When rhombohedral BBe6CuZn4 (space group R-3m, No. 166) is calculated with the learned potential PET-MAD, at its own relaxed structure and not DFT's, the volume in a learned potential, at its own relaxed structure is 9.81 Å³ per atom, the formation energy in a learned potential, at its own relaxed structures is 0.057 eV per atom and the energy above rivals in a learned potential, at its own relaxed structures is 115 meV per atom.